Computed values

1. KMgP3O9 in R3: DFT (r2SCAN) magnetic moment 0.00 μB/atom
2. Ga2AlNAs2 in I-4m2: PET-OMat-S (machine-learned potential) bulk modulus 82 GPa
3. HClO in P2_12_12_1: r2SCAN+D4 density 1.54 g/cm³, energy above competing phases 174 meV/atom
4. BaGdCl5 in C2/c: r2SCAN+rVV10 density 4.37 g/cm³, energy above competing phases -6 meV/atom, cohesive energy 4.72 eV/atom
5. alpha-alane (AlH3), pressurized to 20 GPa: DFT-PBEsol change in volume -24.22 %
6. IrCu in Pmmn: PET-OMAD-S (machine-learned potential) bulk modulus 238 GPa
7. Gd2CoGa8 in P4/mmm: DFT (r2SCAN) bulk modulus 84 GPa
8. Na2Ge3P3 in C2/m: hybrid DFT (HSE06) calculated band gap 1.73 eV
9. Li2HfF6 in P-31m: rev-vdW-DF2 calculated least direct gap 7.61 eV
10. NaMgPt2Zn4 in P4/mmm: DFT (r2SCAN) density 9.66 g/cm³, cohesive energy 2.91 eV/atom, states at Fermi level 0.29 per eV per atom
11. BaMg2Ge2O7 in Cmcm: r2SCAN, Reuss's bound at 300 K Reuss bulk modulus at 300 K by r2SCAN 78.3 GPa
12. La(HF2)3 in Pm-3: hybrid DFT (HSE06) energy above competing phases 13 meV/atom
13. Sr3CoO5 in P-3: r2SCAN+U density 4.76 g/cm³, energy above competing phases 10 meV/atom
14. Sr3SnSe4 in Pmn21: DFT (r2SCAN) density 4.71 g/cm³, cohesive energy 4.24 eV/atom
15. Mo3Al in Pm-3m: vdW-DF2 lowest optical phonon at the zone centre (negative if imaginary) 127.2 cm⁻¹
16. Rb2Te3 in Immm: r2SCAN+rVV10 magnetic moment 0.00 μB/atom
17. CaSnO3 in R-3: DFT (r2SCAN) magnetic moment 0.00 μB/atom
18. Ti2AgCu in P4mm: DFT-PBEsol density of states at the Fermi level 0.615 states/eV per atom, mean Fermi velocity 3.778 10⁵ m/s
19. Ni4Be5P in R-3m: DFT (r2SCAN) magnetic moment 0.00 μB/atom
20. NiP2O6 in P-31m, V_O×, 27-atom host supercell: DFT (r2SCAN) (remark: not the ground state) net spin moment of the cell 6 μB, largest spin moment on one atom 1.729 μB
21. ordered Hf0.6Zr0.4S2, freestanding sheet: DFT (r2SCAN) electron affinity 5.18 eV
22. MgSn3O4 in P4mm, pressurized to 1.5 GPa: SCAN hole mass (harmonic mean over directions) 1.021 m_e
23. Ca2TiF6 in Immm: DFT (r2SCAN) volume 12.7 Å³/atom
24. Ba-I, pressurized to 3 GPa: DFT (r2SCAN) resistivity at 300 K 27.2 μΩ cm [experiment: Ba (bcc, Im-3m) at ambient pressure: resistivity 35.7 μΩ cm (293 K)]
25. YNiAl2 in Cmcm: DFT-PBEsol resistivity at 300 K of a square wire 8 nm wide 24.4 μΩ cm
26. YbGaGeH in P3m1: DFT (r2SCAN) volume 16.6 Å³/atom
27. GeSi3 in Fmm2: DFT-PBEsol lattice constant a 3.874 Å, lattice constant b 9.432 Å, lattice constant c 9.543 Å, density 2.988 g/cm³, mean distance to the nearest neighbour 2.360 Å
28. Pt3Ga5As in I-4m2: DFT-PBEsol calculated band gap 0.00 eV
29. Li2V(PO4)F2 in C2, element: Li: DFT (r2SCAN) energy above rivals once emptied of Li 82 meV per atom
30. K2CrSe2 in Immm: hybrid DFT (HSE06) calculated band gap 2.61 eV
31. TcRh in R-3m: DFT-PBEsol phonon-limited resistivity at 300 K along the best direction 10.43 μΩ cm, ratio of the highest to the lowest resistivity by direction 1.38, phonon-limited resistivity at 77 K by Ziman's formula 1.60 μΩ cm, rise of the phonon-limited resistivity with temperature at 300 K 0.366 % per K, Drude lifetime of the electrons at 300 K 4.9 fs, plasma energy in PBEsol 9.35 eV
32. Cs2TlICl4 in P4/mmm: DFT (r2SCAN) magnetic moment 0.00 μB/atom